We ran HSE06 on MnP-type molybdenum monoarsenide (+1% biaxial strain in the (001) plane) and found that its theoretical E_gap is 0.00 eV.
When Ba2GaGeP (No. 11) is calculated with r²SCAN+rVV10 shifted to the HSE06 gap, the nb(589 nm) is 2.75, the refractive index at 32° from [001] at a wavelength of 589 nm is 3.25 and the n (λ = 589 nm, E at 49° to a) is 3.43.